CdSe [P42/mnm] | r2SCAN + SOC | VB spin splitting 0.00 meV | valence-band spin-splitting constant 0.00 eV Å | SOC-induced conduction-band spin splitting 0.00 meV | linear spin-splitting coefficient of the conduction band 0.00 eV Å
BiIn2Au3 [Cmcm, No. 63] | r²SCAN | bare conduction-electron plasma energy E_p 5.59 eV | unscreened plasma energy (minimum over polarisation directions) 5.27 eV | position of the lowest plasmon resonance 9.79 eV | plasmonic figure of merit −ε′/ε″ at 633 nm 1.1 | percentage of solar radiation absorbed by an opaque slab 23 % | luminous transmittance of a 10 nm thick film 21 %
InBa4O(010) slab [Cmcm, No. 63], top layer half a layer of Ba, then Ba | r2SCAN+rVV10 | surface energy 0.46 J/m²
Ni4Ru3FeTi4Mg4 [P-43m, No. 215] | GGA-PBEsol | theoretical electronic band gap 0.00 eV
SnBiSbO6 [P-31c, No. 163], calculated at 600 K | r²SCAN | 3rd-order/2nd-order force ratio in percent for thermal displacements with classical statistics 19 | % of heat-carrying phonon scattering from 4ph processes 13 | coherences' conductivity κ_C as a percentage of total lattice thermal conductivity 18
NiTiGe [Pnma, No. 62], (001) plane strained biaxially by -1.5% | HSE | theoretical electronic band gap 0.00 eV
Sc3SbTe2 [C2/c, No. 15] | r2SCAN+rVV10 | bulk modulus B_0 69 GPa
AlGaN2(10-10) covered by AuGa | r2SCAN with HSE06 band edges (remark: this method failed its lab check) | φ_Bn 1.72 eV | φ_Bp 2.47 eV
Y2B [R-3m], on the lattice of Y2C | PET-OMat-S (machine-learned potential) | lowest ω_opt(Γ) (< 0 if imaginary) 111.8 cm⁻¹
RuO2(100) [P4_2/mnm] grown on Ga2O3(100) [C2/m] | r2SCAN+rVV10 | shortest nearest-neighbour distance across the interface 1.89 Å | interfacial dipole energy 0.283 eV
Zr3Pt3Zn2Al [Amm2] | r²SCAN | avg. Im ε_inter for λ from 800 to 2500 nm 32
alpha-Cs3Sb2Cl9 [P-3m1] | r2SCAN+rVV10 | pressure derivative of the highest mode frequency 7.2 cm-1/GPa | mode Grüneisen parameter γ of the highest optical phonon 0.38 | smallest Gruneisen parameter of phonon modes at 50 cm-1 and above 0.24 | bulk modulus 16 GPa
CrScTe3 [P6_322, No. 182] | HSE | theoretical electronic band gap 0.09 eV
B20 RuGe [P213], -0.5% uniaxial strain along [110] | GGA-PBEsol | total energy per atom referenced to zero strain 0.272 meV per atom | uniaxial stress (tension positive) -1.244 GPa
Ga2Fe5Si(001) slab [I4/mmm, No. 139], top layer Ga, then 2 Fe | r²SCAN | workfunction 4.19 eV
MgPd3O6 [Cmmm, No. 65] | PET-OMat-S (machine-learned potential) | lowest ω_opt(Γ) (< 0 if imaginary) 143.9 cm⁻¹ | lattice thermal conductivity at 300 K, averaged over x, y and z 23.39 W/(m K) | isotopically pure lattice thermal conductivity κ_pure at 300 K, averaged over x, y and z 24.23 W/(m K)
C22H14 [P2_1, No. 4], nitrogen incorporated on the carbon sublattice, site 2a: 0.4 0.46 0.58 | HSE | (0/+) charge transition level above the VBM 1.30 eV | (0/+) charge transition level below the CBM 1.66 eV
Na2MgC2O6 [R-3, No. 148], conduction electrons | HSE06 + SOC | 600 K Seebeck coefficient when doped to 1e+18 carriers per cubic centimeter -605 μV K⁻¹ | 600 K Seebeck coefficient when doped to 1e+19 carriers per cubic centimeter -407 μV K⁻¹ | 600 K Seebeck coefficient when doped to 1e+20 carriers per cubic centimeter -217 μV K⁻¹ | 600 K Seebeck coefficient when doped to 1e+21 carriers per cubic centimeter -73 μV K⁻¹
HfZrS3 [C2/m] | r²SCAN | elastic modulus c44 55.2 GPa | elastic modulus c55 63.6 GPa | elastic modulus c66 57.4 GPa | elastic modulus c15 -25.2 GPa | elastic modulus c25 24.0 GPa | elastic modulus c35 -2.6 GPa
rhombohedral S [R-3, No. 148], under 1 GPa | HSE06+D3 | theoretical minimum direct energy gap 3.305 eV
NaLiTiN2 [C2/m] | r2SCAN shifted to the HSE06 gap | refractive index extrapolated to infinite wavelength 2.26 | electronic contribution to the dielectric constant 5.11 | index of refraction at 589 nm 2.39 | long-wavelength refractive-index anisotropy 0.221 | birefringence at a wavelength of 589 nm 0.268 | Abbe number 12
PbClF(001) [P4/nmm]/SnO2(110) [P4_2/mnm] heterointerface | r2SCAN+rVV10 with HSE06 band edges | band offset VBM(film) − VBM(substrate) 0.581 eV | band offset CBM(film) − CBM(substrate) 2.02 eV
C10H10Br4Cl2N2O2U [P-1] | r2SCAN shifted to the HSE06 gap + SOC | n (λ = 589 nm, E at 27° to a) 1.67 | refractive index at 589 nm in a direction 43° from the b axis 1.84 | refractive index at 589 nm in a direction 47° from the b axis 1.96
melt-quenched amorphous Si25.6Na8.7Ba5.1O60.6 | r2SCAN+rVV10 (remark: a learned potential made the glass) | volumetric mass density 2.851 g/cm3 | elastic modulus 50.341 GPa | average cation coordination 4.611 | mean bond distance 2.044 Å | formation energy -2.928 eV per atom
CuPd2Ta [P4/mmm, No. 123] | EAM (force field) | bulk modulus B_0 117 GPa
Ni3GeS5 [R-3m, No. 166] | r2SCAN+rVV10 | volume per atom 16.2 Å3/atom
melt-quenched amorphous Si19.3Ge10Zr4O66.7 | r2SCAN+rVV10 (remark: a learned potential made the glass; the cells have voids; this method failed its lab check; its conductivities tend to be low) | AF thermal conductivity at 100 K 0.395 W/(m K) | AF thermal conductivity at 150 K 0.512 W/(m K) | AF thermal conductivity at 200 K 0.587 W/(m K) | AF thermal conductivity at 250 K 0.639 W/(m K) | AF thermal conductivity at 400 K 0.732 W/(m K) | AF thermal conductivity at 500 K 0.767 W/(m K)
Nb3Sc11O24 [P1, No. 1], interstitial hydrogen atom | HSE | (-/+) charge transition level above the VBM 3.64 eV | (-/+) charge transition level below the CBM 0.88 eV
Si(111) covered by TiTe | r²SCAN | interfacial energy γ 0.46 J/m²
amorphous Y0.7Zr0.3O1.65/Si gate stack | dielectric-dependent PBE0 (remark: a learned potential made the glass; this method failed its lab check) | theoretical energy gap of the insulator 6.032 eV
Zn3CdS3Te [Cm, No. 8] | r²SCAN | formation energy per atom -0.76 eV per atom
SnPdS4 [P2/m, No. 10] | r2SCAN+rVV10 | E_hull 54 meV per atom | crystal binding energy relative to isolated atoms 3.75 eV per atom | ρ_calc 4.57 g/cm3 | formation energy per atom including spin-orbit coupling -0.376 eV per atom